First-principles data

| Compound | Symmetry | Functional | Result |
|---|---|---|---|
| Ge$_{2}$SeS | No. 11 | r2SCAN | volume of the unit cell 183.8 Å³; number of formula units Z 2 |
| F | No. 12 | optB86b-vdW | volume of the unit cell (4 atoms) 55.35 Å³; volume per atom 13.84 Å³ |